Computed values

crystal & space group & theory & result \\
\hline
MgP$_{2}$ & Pna2$_{1}$ & r2SCAN+rVV10 & unit cell volume (Z = 4) 275.2 Å³ \\
Cs3TeO4F & P-43m & PBEsol & unit cell volume 231.0 Å³; number of formula units Z 1 \\
ScHF & F-43m & PBE & unit cell volume (12 atoms) 132.2 Å³ \\
Ag2HfMoO6 & R-3 & PET-OMAD-S (machine-learned potential) & unit cell volume (hexagonal axes) 358.5 Å³; number of atoms in the cell 30 \\
CsRbHgTe & P4$_{2}$22 & PBEsol & unit cell volume 645.8 Å³; number of formula units Z 4 \\
Pb$_{6}$MgZnSe$_{8}$ & P2/m & PBE & unit cell volume 439.2 Å³; number of formula units Z 1 \\
Mn4AlSnGe & P4/nmm & r2SCAN & unit cell volume 443.5 Å³; number of atoms in the cell 28; volume per atom 15.84 Å³ \\
VNbC & I-4m2 & LDA & unit cell volume 150.4 Å³; number of formula units Z 4 \\
Cs3Sc3Mo2S10 & C2/m & r2SCAN+rVV10 & unit cell volume (Z = 2) 911.2 Å³ \\
BaMn$_{4}$Se$_{8}$ & R-3m & r2SCAN+rVV10 & unit cell volume (hexagonal axes) 1065 Å³; number of formula units Z 3 \\
t-hafnium oxide & - & PBEsol+U & unit cell volume 65.38 Å³; number of atoms in the cell 6 \\
In5Ga & Cmmm & r2SCAN & unit cell volume 300.5 Å³; number of atoms in the cell 12; volume per atom 25.04 Å³ \\
InAlBi$_{2}$ & I-42d & PET-OMAD-S (machine-learned potential) & unit cell volume 556.8 Å³; number of formula units Z 4 \\
NaEuTa$_{2}$O$_{6}$ & Fm-3m & r2SCAN & unit cell volume (Z = 4) 506.8 Å³ \\
InTaSe$_{3}$ & Pnma & r2SCAN & unit cell volume 530.6 Å³; number of formula units Z 4 \\
BiVTe$_{4}$ & P-6m2 & PBE+D3(BJ) & unit cell volume (Z = 1) 162.0 Å³ \\
TeCl$_{6}$ & R-3 & r2SCAN+D4 & unit cell volume (hexagonal axes) 586.9 Å³; number of formula units Z 3 \\
Ta$_{4}$Rh$_{5}$Sb$_{5}$ & I-4 & r2SCAN & unit cell volume (Z = 2) 577.9 Å³ \\
ZnMg$_{4}$S$_{2}$Se$_{3}$ & I-4m2 & SevenNet-l3i5 (machine-learned potential) & unit cell volume 494.2 Å³; number of formula units Z 2 \\
ZrSi$_{6}$C$_{7}$ & I-4m2 & PBE & unit cell volume (28 atoms) 316.0 Å³; volume per atom 11.28 Å³ \\
post-perovskite calcium stannate & - & r2SCAN & unit cell volume 245.2 Å³; number of formula units Z 4 \\
cubic perovskite CsHgF$_{3}$ & - & PBEsol & unit cell volume 95.84 Å³; number of formula units Z 1 \\
NaCuS & P4/nmm & r2SCAN+rVV10 & unit cell volume 97.86 Å³; number of atoms in the cell 6 \\
Ge$_{2}$Sn$_{2}$Se$_{3}$Te & Amm2 & rVV10 & unit cell volume 443.5 Å³; number of formula units Z 2 \\